[rVV10] ordered GaTe0.5S0.5 [P6_3mc]: unit cell volume (8 atoms) = 216.2 Å³, volume per atom = 27.03 Å³
[GGA-PBE] Al3NSb2 [P3m1]: unit cell volume = 137.7 Å³, number of formula units Z = 1
[optB86b-vdW] sulvanite VCu3S4: unit cell volume (Z = 1) = 153.8 Å³, volume per atom = 19.23 Å³
[r²SCANh] ordered Sr2Zn0.5Cd0.5PAs [Pm]: unit cell volume = 289.3 Å³, number of atoms in the cell = 10
[r²SCAN+rVV10] Rh2ThSi2 [I4/mmm]: unit cell volume (Z = 2) = 169.1 Å³
[GGA-PBE] wurtzite SiGe [P6_3mc]: unit cell volume = 88.28 Å³, number of formula units Z = 2, volume per atom = 22.07 Å³
[PET-OMAD-S (machine-learned potential)] rock-salt PbS: unit cell volume = 205.9 Å³, number of atoms in the cell = 8
[GGA-PBEsol] Hf3SiO8 [P-43m]: unit cell volume = 122.7 Å³, number of atoms in the cell = 12
[r²SCAN] Pb2Hf4C3 [R-3m]: unit cell volume (hexagonal axes) = 473.3 Å³, number of formula units Z = 3, volume per atom = 17.53 Å³
[GGA-PBEsol] HfSi [Cmcm]: unit cell volume = 133.0 Å³, number of formula units Z = 4
[r²SCAN] Ta3B4C [R-3m]: unit cell volume (hexagonal axes) = 461.3 Å³, number of atoms in the cell = 48
[r²SCAN+rVV10] Tl4As2O7 [C2/c]: unit cell volume = 910.0 Å³, number of atoms in the cell = 52